Q: What does r2SCAN + spin-orbit coupling give for trigonal RhPaSbH (space group P3m1)?
A: The spin-splitting energy ΔE (VB) is 12 meV, the valence-band spin-splitting constant is 0.15 eV Å and the conduction-band spin splitting is 170 meV.

Q: What does r2SCAN + spin-orbit coupling give for tetragonal AlAgI4 (space group I-4)?
A: The spin-splitting energy ΔE (VB) is 0.00 meV, the valence-band spin-splitting constant is 0.06 eV Å and the conduction-band spin splitting is 0.00 meV.

Q: What does r2SCAN + spin-orbit coupling give for cubic TaLaBa2O6 (space group Fm-3m)?
A: The spin-splitting energy ΔE (VB) is 0.00 meV, the valence-band spin-splitting constant is 0.00 eV Å, the split-off gap in the conduction band is 0.22 eV, the conduction-band spin splitting is 0.00 meV and the spin-splitting coefficient α for conduction electrons is 0.00 eV Å.

Task: estimate the r2SCAN + spin-orbit coupling result for monoclinic C6H6Br3N (space group P2_1/m).
Answer: spin-splitting energy ΔE (VB) 0.00 meV, valence-band spin-splitting constant 0.00 eV Å, conduction-band spin splitting 0.00 meV and spin-splitting coefficient α for conduction electrons 0.00 eV Å

Task: estimate the r2SCAN + spin-orbit coupling result for orthorhombic ZnSr2S3 (space group Pnma).
Answer: spin-splitting energy ΔE (VB) 0.00 meV, valence-band spin-splitting constant 0.00 eV Å, conduction-band spin splitting 0.00 meV and spin-splitting coefficient α for conduction electrons 0.00 eV Å

Task: estimate the r2SCAN + spin-orbit coupling result for monoclinic SnCs2TeS2 (space group C2/m).
Answer: spin-splitting energy ΔE (VB) 0.00 meV, valence-band spin-splitting constant 0.00 eV Å, conduction-band spin splitting 0.00 meV and spin-splitting coefficient α for conduction electrons 0.00 eV Å

Q: What does r2SCAN + spin-orbit coupling give for orthorhombic perovskite lanthanum yttriate?
A: The spin-splitting energy ΔE (VB) is 0.00 meV, the valence-band spin-splitting constant is 0.00 eV Å, the conduction-band spin splitting is 0.00 meV and the spin-splitting coefficient α for conduction electrons is 0.00 eV Å.

Q: What does r2SCAN + spin-orbit coupling give for monoclinic RhCoTi2As2 (space group Pm)?
A: The spin-splitting energy ΔE (VB) is 0.00 meV and the conduction-band spin splitting is 2 meV.

Task: estimate the r2SCAN + spin-orbit coupling result for orthorhombic TaGaBa4O8 (space group Cmmm).
Answer: spin-splitting energy ΔE (VB) 0.00 meV, valence-band spin-splitting constant 0.00 eV Å, conduction-band spin splitting 0.00 meV and spin-splitting coefficient α for conduction electrons 0.00 eV Å

Task: estimate the r2SCAN + spin-orbit coupling result for triclinic C22H10Cl4N2 (space group P-1).
Answer: spin-splitting energy ΔE (VB) 0.00 meV, valence-band spin-splitting constant 0.00 eV Å, conduction-band spin splitting 0.00 meV and spin-splitting coefficient α for conduction electrons 0.00 eV Å

Q: What does r2SCAN + spin-orbit coupling give for cubic AlNiZrLi (space group F-43m)?
A: The spin-splitting energy ΔE (VB) is 100 meV and the conduction-band spin splitting is 0.00 meV.

Task: estimate the r2SCAN + spin-orbit coupling result for tetragonal In2PoS4 (space group I4/m).
Answer: spin-splitting energy ΔE (VB) 0.00 meV, valence-band spin-splitting constant 0.00 eV Å, conduction-band spin splitting 0.00 meV and spin-splitting coefficient α for conduction electrons 0.00 eV Å

Task: estimate the r2SCAN + spin-orbit coupling result for Cs2Ca2US6 (space group C2/m).
Answer: spin-splitting energy ΔE (VB) 0.00 meV, valence-band spin-splitting constant 0.00 eV Å, conduction-band spin splitting 0.00 meV and spin-splitting coefficient α for conduction electrons 0.00 eV Å

Task: estimate the r2SCAN + spin-orbit coupling result for monoclinic strontium selenite (SrSeO3) (space group P2_1/m).
Answer: spin-splitting energy ΔE (VB) 0.00 meV, valence-band spin-splitting constant 0.00 eV Å, conduction-band spin splitting 0.00 meV and spin-splitting coefficient α for conduction electrons 0.00 eV Å

Task: estimate the r2SCAN + spin-orbit coupling result for celsian-type Al2BaGe2O8.
Answer: spin-splitting energy ΔE (VB) 0.00 meV, valence-band spin-splitting constant 0.00 eV Å, conduction-band spin splitting 0.00 meV and spin-splitting coefficient α for conduction electrons 0.00 eV Å

Task: estimate the r2SCAN + spin-orbit coupling result for H-lanthanum orthoborate.
Answer: spin-splitting energy ΔE (VB) 0.00 meV, valence-band spin-splitting constant 0.00 eV Å, conduction-band spin splitting 0.00 meV and spin-splitting coefficient α for conduction electrons 0.00 eV Å

Task: estimate the r2SCAN + spin-orbit coupling result for PbHgIn2I4 (space group C2/m).
Answer: spin-splitting energy ΔE (VB) 0.00 meV, valence-band spin-splitting constant 0.00 eV Å, conduction-band spin splitting 0.00 meV and spin-splitting coefficient α for conduction electrons 0.00 eV Å

Task: estimate the r2SCAN + spin-orbit coupling result for tetragonal thallium monosulfide (space group I4/mcm).
Answer: spin-splitting energy ΔE (VB) 0.00 meV, valence-band spin-splitting constant 0.00 eV Å, conduction-band spin splitting 0.00 meV and spin-splitting coefficient α for conduction electrons 0.00 eV Å

Task: estimate the r2SCAN + spin-orbit coupling result for monoclinic BiRbIF3 (space group C2/m).
Answer: spin-splitting energy ΔE (VB) 0.00 meV, valence-band spin-splitting constant 0.00 eV Å, conduction-band spin splitting 0.00 meV and spin-splitting coefficient α for conduction electrons 0.00 eV Å

Task: estimate the r2SCAN + spin-orbit coupling result for tetragonal PdHgCs2F6 (space group I4/mmm).
Answer: spin-splitting energy ΔE (VB) 0.00 meV, valence-band spin-splitting constant 0.00 eV Å, conduction-band spin splitting 0.00 meV and spin-splitting coefficient α for conduction electrons 0.00 eV Å

Task: estimate the r2SCAN + spin-orbit coupling result for trigonal TaTi2K3O8 (space group P-3m1).
Answer: spin-splitting energy ΔE (VB) 0.00 meV, valence-band spin-splitting constant 0.00 eV Å, conduction-band spin splitting 0.00 meV and spin-splitting coefficient α for conduction electrons 0.00 eV Å

Task: estimate the r2SCAN + spin-orbit coupling result for triclinic AlPSeS3 (space group P1).
Answer: spin-splitting energy ΔE (VB) 0.00 meV, valence-band spin-splitting constant 0.07 eV Å and conduction-band spin splitting 0.00 meV

Task: estimate the r2SCAN + spin-orbit coupling result for Fr3RbTe2O8 (space group P-3m1).
Answer: spin-splitting energy ΔE (VB) 0.00 meV, valence-band spin-splitting constant 0.00 eV Å, conduction-band spin splitting 0.00 meV and spin-splitting coefficient α for conduction electrons 0.00 eV Å

Q: What does r2SCAN + spin-orbit coupling give for rhombohedral magnesium nitride chloride (Mg2NCl) (space group R-3m)?
A: The spin-splitting energy ΔE (VB) is 0.00 meV, the valence-band spin-splitting constant is 0.00 eV Å, the conduction-band spin splitting is 0.00 meV and the spin-splitting coefficient α for conduction electrons is 0.00 eV Å.

Q: What does r2SCAN + spin-orbit coupling give for monoclinic silicon ditelluride (SiTe2) (space group P2_1/c)?
A: The spin-splitting energy ΔE (VB) is 0.00 meV, the valence-band spin-splitting constant is 0.00 eV Å, the conduction-band spin splitting is 0.00 meV and the spin-splitting coefficient α for conduction electrons is 0.00 eV Å.

Q: What does r2SCAN + spin-orbit coupling give for monoclinic PbLiCsSe2 (space group C2/m)?
A: The spin-splitting energy ΔE (VB) is 0.00 meV, the valence-band spin-splitting constant is 0.00 eV Å, the conduction-band spin splitting is 0.00 meV and the spin-splitting coefficient α for conduction electrons is 0.00 eV Å.

Task: estimate the r2SCAN + spin-orbit coupling result for cubic Au3La3Sb4 (space group I-43d).
Answer: spin-splitting energy ΔE (VB) 7 meV and conduction-band spin splitting 0.00 meV